First-principles data

Within r2SCAN+rVV10, a (101)-oriented AgCuIn$_2$Te$_4$ surface (space group I$\bar{4}$) (Te-terminated, with In, Te and In beneath, from the bulk band edges) is found to have a surface EA of 4.56 eV.
LiAcHf2N4 (space group Cmcm) was studied in r2SCAN shifted to the HSE06 gap, where its refractive index n$_a$ at 589 nm equals 3.55, its index of refraction along b at a wavelength of 589 nm equals 3.06 and its refractive index along the c axis at 589 nm equals 2.91.
Ba$_3$AlAs$_3$ (space group Pnma) was studied in r2SCAN + spin-orbit coupling, where its spin-orbit-induced spin splitting in the valence band equals 0.00 meV, its spin-splitting coefficient α$_{VB}$ equals 0.00 eV Å, its spin splitting Δ$_{CB}$ equals 0.00 meV and its conduction-band spin-splitting coefficient α equals 0.00 eV Å.
Within HSE06+BSE, LiZnPSe4 (space group I-4) is found to have an E$_B$ of the lowest-lying direct exciton of 0.585 eV.
HgSnBi2 (space group Fm-3m) (at 4.5 GPa) was studied in HSE, where its average volume per atom equals 26.3 Å3/atom.
Within PET-OMat-S (machine-learned potential), ordered Mg$_{0.75}$Cd$_{0.25}$Te (space group P$\bar{4}$3m) is found to have an average volume per atom of 35.0 Å3/atom.
Within r2SCAN+rVV10 with HSE06 band edges, YCuS$_2$(100) with an AuSn(10$\bar{1}$0) overlayer (remark: this method failed a lab check: a barrier's change between two metals on one substrate) is found to have a Schottky barrier to the conduction band of 1.02 eV and a Schottky barrier to the valence band of 1.64 eV.
Within r2SCAN+U+rVV10, Li$_2$VI$_4$ (space group Cmmm) is found to have a Néel point of 7.1 K, a mean-field estimate of the ordering temperature of 18 K, a paramagnetic Curie temperature θ$_p$ of 12 K, a spin-wave bandwidth of 6.7 meV, a max. magnon speed of 0.64 km s⁻¹ and a smallest spin wave velocity of 0.21 km s⁻¹.
Within rVV10, Ga$_2$SnI$_6$ (space group R3) is found to have a lowest optical-branch frequency at the BZ center (negative for an imaginary mode) of 27.50 cm⁻¹.
Within r²SCAN, Sr2Zn4Ge3Bi (space group P-4m2) is found to have a worst-axis resistivity scaling figure of merit ρ$_0$ × λ of 256 ×10⁻¹⁶ Ω m².
Within r²SCAN, Mg2CuIn (space group P63/mmc) is found to have a free-carrier plasma frequency of 5.60 eV, an RMS Fermi velocity of 9.37 ×10⁵ m/s, a figure of merit ρ$_{0λ}$ of 15.7 ×10⁻¹⁶ Ω m², an ω$_p$,min of 4.47 eV, a largest principal plasma frequency of 6.09 eV and a resistivity × MFP along the best axis of 14.2 ×10⁻¹⁶ Ω m².
a (001)-oriented La$_3$Co$_2$Al$_3$ surface (space group C2/m) (terminated by a half-occupied layer of Al, with La beneath) was studied in r²SCAN, where its outward relaxation of surface Al atoms relative to the slab center equals -0.10 Å.